Simulation summary

Bi2 Cu1 K1 S4(100) surface in Cmc21, terminated by Bi2 Cu1 K1 S4 over Bi2 Cu1 K1 S4, from the bulk band edges by HSE06 → E_vac − E_VBM 5.07 eV
As1 Eu1 Li1 S3 in P21/c by r2SCAN → Eu 5d electron count per atom (filled states) 1.4, Eu 4f electron count per atom (filled states) 6.9, europium 4f band centre (filled states only, Fermi level at zero) -0.13 eV, As 4s electron count per atom (filled states) 1.7, arsenic 4s band centre (filled states only, Fermi level at zero) -12.20 eV, As 4p electron count per atom (filled states) 2.8
tetragonal tantalum oxyphosphate by r2SCAN → one-dimensional rms displacement of Ta atoms at 298 K 0.054 Å, one-dimensional rms displacement of P atoms at 298 K 0.062 Å, one-dimensional rms displacement of O atoms at 298 K 0.090 Å
CsNpCl6 in R-3m by r2SCAN+rVV10 → energy above the convex hull 36 meV per atom, cohesive energy per atom 3.72 eV atom⁻¹, D_calc 3.60 g/cc, formation energy with SOC -2.040 eV atom⁻¹